Computed values

Crystal & Space group & Case & Theory & Remark & Result \\
\hline
CH₆CaN₂O₁₀Re₂ & P1̄ & - & r2SCAN+rVV10 & - & electron mass (at 11° from [110]) 13 m_e; electron mass (at 9° from [101]) 20 m_e; electron mass (at 14° from [1−1−1]) 34 m_e \\
CaOs₄Si₂ & Cmmm & - & DFT-r2SCAN & - & unscreened plasma energy of free electrons 2.29 eV; least unscreened plasma energy over polarisations 1.08 eV; lowest plasmon 19.80 eV; sunlight absorbed by an opaque piece 48 %; daylight through a 10 nm film 16 %; width of hyperbolic range 0.17 eV \\
ZrGeO₄ & I4₁/a & - & r2SCAN shifted to the HSE06 gap & - & refractive index at 589 nm (across c) 2.08; refractive index at 589 nm (along c) 2.03 \\
AgV2S4 & P3m1 & - & DFT-HSE06 & - & sizes of the largest moments within atomic spheres (V) 1.18 μB \\
Cu₂B₂S₃Se & C2 & (001)-plane biaxial strain: -2% & PET-OMat-S (machine-learned potential) & - & energy relative to the unstrained cell 7.062 meV/atom; mean in-plane stress, positive in tension -3.875 GPa \\
Hf4FeCo3 & I4/mmm & - & DFT-r2SCAN & - & bulk modulus 154 GPa \\
SnGeSi₈ & Imm2 & under uniaxial strain of -1% in the [001] direction & DFT-HSE06 & - & longest distance from Ge to its first shell of neighbours 2.404 Å; mean transverse strain 0.277 % \\
RbK₃In₄Pb₂Sn₂ & I4mm & - & DFT (LDA) & doubtful: it includes the strain energy of another functional's geometry & energy of mixing from Rb2In2PbSn and K2In2PbSn in the P4mm structure 1.365 meV/atom \\
VZn & P4/mmm & - & DFT-r2SCAN & - & mean interband ε2 from 800 to 2500 nm 19 \\
amorphous indium-germanium-arsenic-selenium (20 at.% In, 10 at.% Ge, 6 at.% As and 64 at.% Se) & - & - & r2SCAN+rVV10 & a learned potential made the glass & electronic dielectric constant 7.70; static dielectric constant 14.1 \\
SrMgGa3 & I-4m2 & - & DFT-r2SCAN & - & nearest neighbours (Ga–Ga) 2.54 Å; nearest neighbours (Mg–Ga) 2.71 Å; nearest neighbours (Sr–Ga) 3.35 Å \\
ZrTa₅Ru₆ & P2/m & - & r2SCAN+SOC & - & density of states within about 0.4 eV of the Fermi level 0.638 states/eV per atom \\
Zr₂Zn₂Ga & C2/m & - & DFT-r2SCAN & - & permittivity at 633 nm (ε1) 1.9; permittivity at 633 nm (ε2) 18 \\
Fe₁₃Sn₃ & Pm3̄m & - & DFT-PBEsol & - & density of states within about 0.4 eV of the Fermi level 0.884 states/eV per atom; spin polarisation near the Fermi level -25.92 %; largest spin moment on one atom 2.614 μB \\
Fe₂CoB₂ & Immm & - & DFT-r2SCAN & - & volume 8.7 Å³ per atom \\
CuMn(PO₄)₂ & P1 & - & r2SCAN+U & - & volume 11.6 Å³ per atom \\